Computed values

La4Pt4I3Br [Cm]; rVV10; conventional cell volume: 782.2 Å³; number of formula units Z: 2; volume per atom: 32.59 Å³
AgBa₂Sb [#225]; GGA-PBEsol; conventional cell volume (16 atoms): 546.9 Å³
AsGa₄NP₂ [#38]; GFN1-xTB (tight binding); cell volume: 327.9 Å³; number of atoms in the cell: 16
Pd₄W [#166]; r²SCAN; cell volume (hexagonal axes, Z = 3): 225.7 Å³
Hf₃NbO₈ [#10]; MACE-MPA-0 (machine-learned potential); volume of the conventional unit cell: 152.1 Å³; number of formula units Z: 1; volume per atom: 12.67 Å³
Ba₂O₂₄Ti₁₁ [#2]; HSE; unit cell volume: 443.6 Å³; number of atoms in the cell: 37
ordered In₀.₆Al₀.₄As₀.₈Sb₀.₂ [#160]; r2SCAN+SOC; unit-cell volume (hexagonal axes, 30 atoms): 821.7 Å³; volume per atom: 27.39 Å³
As₂CuGa₃Te₂ [#115]; r2SCAN+rVV10; volume of the unit cell: 197.0 Å³; number of formula units Z: 1
awaruite (FeNi₃); PET-OMat-S (machine-learned potential); cell volume (4 atoms): 44.03 Å³
PtSTe [F-43m]; SevenNet-0 (machine-learned potential); volume of the unit cell: 1175 Å³; number of formula units Z: 16
CdGeK₂Se₄ [#121]; PET-MAD-S 1.6 (machine-learned potential); unit cell volume (16 atoms): 442.8 Å³
Pb4Te3Se [Pm-3m]; GGA-PBE; volume of the conventional unit cell (8 atoms): 273.3 Å³
InSb [#58]; r2SCAN+rVV10; unit-cell volume (Z = 4): 280.3 Å³
ZrAu7 [Fm-3m]; GGA-PBEsol; unit cell volume (Z = 4): 562.2 Å³
MgO₆V₂ [#12]; PET-OMat-S (machine-learned potential); unit cell volume: 248.8 Å³; number of formula units Z: 2
Ag₂PtTm₃ [#164]; r2SCAN+rVV10; volume of the unit cell: 126.8 Å³; number of atoms in the cell: 6; volume per atom: 21.14 Å³
Sb₃Sn [#139]; SevenNet-0 (machine-learned potential); cell volume: 240.2 Å³; number of atoms in the cell: 8; volume per atom: 30.03 Å³
MoN₆Nb₅ [#189]; LDA; volume of the conventional unit cell: 122.0 Å³; number of atoms in the cell: 12
GeRu₄Si₃ [#146]; r²SCAN; volume of the unit cell (hexagonal axes): 320.2 Å³; number of formula units Z: 3
CdMn₃Se₂Te₂ [#160]; GGA-PBEsol (remark: not the ground state); cell volume V (hexagonal axes): 677.4 Å³; number of formula units Z: 3; volume per atom: 28.22 Å³
BPt₂ [#58]; r²SCAN; volume of the unit cell (6 atoms): 78.54 Å³
La2Au [Fm-3m]; LDA; volume of the unit cell (12 atoms): 372.8 Å³; volume per atom: 31.06 Å³
Br₃SbSr₃ [#221]; WC; cell volume: 256.4 Å³; number of atoms in the cell: 7
AlGaO₆Rb₆ [#8]; GGA-PBE; cell volume V: 581.1 Å³; number of formula units Z: 2; volume per atom: 20.75 Å³
PtW [#123]; GGA-PBEsol; unit cell volume (2 atoms): 30.20 Å³
Al₂O₆SrZr [#44]; CHGNet 0.3.0 (machine-learned potential); volume of the conventional unit cell: 213.2 Å³; number of atoms in the cell: 20
BaF₆Sn [#225]; r²SCAN; cell volume (Z = 4): 757.4 Å³
O₇S₃Si₂Yb₄ [#141]; r²SCAN; conventional cell volume: 1832 Å³; number of formula units Z: 8
GaN₃ScY [#44]; MACE-MPA-0 (machine-learned potential); volume of the unit cell (Z = 2): 145.2 Å³; volume per atom: 12.10 Å³
La2SiO4(CN2) [P-1]; r²SCAN; cell volume: 281.6 Å³; number of formula units Z: 2
BiCu₂Sb [#187]; PET-OMAD-S (machine-learned potential); unit cell volume: 79.07 Å³; number of formula units Z: 1
C₁₀H₁₀Br₂O₂ [#9]; r2SCAN+rVV10; volume of the unit cell: 1033 Å³; number of formula units Z: 4; volume per atom: 10.76 Å³